Simulation summary

LaCu2O4 [C2/c] / r2SCAN / C44: 53.9 GPa / C55: 53.7 GPa / C66: 51.4 GPa / C15: -26.3 GPa / C25: -4.4 GPa / C35: 18.9 GPa
tetragonal Sc5RuPd4 [No. 123] / r2SCAN / C11: 201 GPa / C12: 86.1 GPa / C13: 95.0 GPa / C33: 187 GPa / C44: 48.4 GPa / C66: 46.1 GPa
tetragonal PuSn2 [No. 141] / r2SCAN / C11: 98.0 GPa / C12: 46.9 GPa / C13: 43.0 GPa / C33: 80.0 GPa / C44: 27.4 GPa / C66: 49.6 GPa
monoclinic HfAuZn11 [No. 12] / r2SCAN / C46: -2.2 GPa
orthorhombic ScCoC2 [No. 38] / r2SCAN / C44: 146 GPa / C55: 84.6 GPa / C66: 78.6 GPa
liberite (Li2BeSiO4) / r2SCAN / C46: -1.6 GPa
CoIr2 [Cmcm] / r2SCAN / C11: 447 GPa / C12: 210 GPa / C13: 212 GPa / C22: 495 GPa / C23: 225 GPa / C33: 456 GPa
orthorhombic CaLaCu2 [No. 38] / r2SCAN / C44: 16.5 GPa / C55: 22.5 GPa / C66: 15.1 GPa
monoclinic ScSi4B18C [No. 12] / r2SCAN / C46: 8.1 GPa
rhombohedral Sr2Pd7 [No. 166] / r2SCAN / C11: 158 GPa / C12: 81.1 GPa / C13: 82.2 GPa / C33: 174 GPa / C44: 43.0 GPa / C14: 4.3 GPa
Ba2Ni2Ag [Immm] / r2SCAN / C44: 14.5 GPa / C55: 6.6 GPa / C66: 23.3 GPa
ScPt7Si2 [I4/mmm] / r2SCAN / C11: 319 GPa / C12: 200 GPa / C13: 158 GPa / C33: 337 GPa / C44: 67.3 GPa / C66: 140 GPa
triclinic Te2O3F2 [No. 2] / r2SCAN+rVV10 / C11: 51.4 GPa / C12: 29.4 GPa / C13: 15.0 GPa / C22: 68.1 GPa / C23: 15.8 GPa / C33: 75.5 GPa
Au2InSb [P-6m2] / r2SCAN / C11: 113 GPa / C12: 83.9 GPa / C13: 63.8 GPa / C33: 165 GPa / C44: 27.5 GPa
tetragonal Sc5Ir4Ag [No. 123] / r2SCAN / C11: 255 GPa / C12: 97.4 GPa / C13: 101 GPa / C33: 207 GPa / C44: 74.3 GPa / C66: 66.7 GPa
orthorhombic CoB [No. 62] / r2SCAN / C11: 447 GPa / C12: 238 GPa / C13: 234 GPa / C22: 527 GPa / C23: 234 GPa / C33: 567 GPa
mullite-type NdMn2O5 / r2SCAN+U / C44: 93.3 GPa / C55: 74.2 GPa / C66: 75.2 GPa
tetragonal Sc8CuC4 [No. 87] / r2SCAN / C16: 11.5 GPa
orthorhombic Mg2AlTaN4 [No. 31] / r2SCAN / C44: 85.3 GPa / C55: 84.3 GPa / C66: 61.0 GPa
monoclinic MnNbS5 [No. 11] / r2SCAN+rVV10 / C44: 28.4 GPa / C55: 16.7 GPa / C66: 24.7 GPa / C15: -10.3 GPa / C25: -1.2 GPa / C35: -6.7 GPa
Zr3Pd4Cu2 [C2/m] / r2SCAN / C44: 69.9 GPa / C55: 52.2 GPa / C66: 78.2 GPa / C15: 11.2 GPa / C25: -6.5 GPa / C35: 3.7 GPa
MgMoF6 [R-3] / r2SCAN+U / C11: 46.0 GPa / C12: -12.0 GPa / C13: 21.6 GPa / C33: 87.3 GPa / C44: 42.0 GPa / C14: -20.8 GPa
orthorhombic CoNi2 [No. 62] / r2SCAN / C44: 160 GPa / C55: 72.1 GPa / C66: 161 GPa
monoclinic Bi2(SeO3)2(SeO4) [No. 15] / r2SCAN / C46: -8.8 GPa